First-principles data

crystal & space group & system & theory & coefficient of the T-linear term in the electronic heat capacity [mJ/(mol K²)] \\
\hline
Y3TiO & Pm-3m, No. 221 & keeping the Y3ZrO lattice & PBEsol+DMFT & 22.140 \\
CaRh3Sn2 & P6/mmm, No. 191 & - & PBEsol+DMFT & 7.944 \\
Nb3TeSe5 & Cm, No. 8 & - & PBEsol+DMFT & 11.304 \\
VTaMnGe & F-43m, No. 216 & keeping the VCrMnGe lattice & PBEsol+DMFT & 13.236 \\